Compound  Symmetry  Functional  Result
Al3GaO6  R3, rhombohedral  SevenNet-l3i5 (machine-learned potential)  unit-cell volume (hexagonal axes) 271.9 Å³; number of formula units Z 3
MgTlRbCl6  P312, trigonal  r2SCAN+rVV10  unit-cell volume 270.8 Å³; number of formula units Z 1; volume per atom 30.09 Å³
USrBa2O6  P21/c, monoclinic  r2SCANh  unit-cell volume 346.4 Å³; number of formula units Z 2; volume per atom 17.32 Å³
InYAgNaI6  R3, rhombohedral  HSE  unit-cell volume (hexagonal axes, Z = 3) 1219 Å³; volume per atom 40.64 Å³
MoTiN  I41md, tetragonal  PET-MAD-S 1.6 (machine-learned potential)  unit-cell volume (Z = 4) 144.7 Å³
SnTe  P63/mmc, hexagonal  GGA-PBEsol  unit-cell volume 126.2 Å³; number of formula units Z 2
RuNiGe4  R-3m  r²SCAN  unit-cell volume (hexagonal axes, Z = 3) 288.8 Å³; volume per atom 16.04 Å³
Al4YCe  F-43m, cubic  DFT-LDA  unit-cell volume (24 atoms) 471.3 Å³; volume per atom 19.64 Å³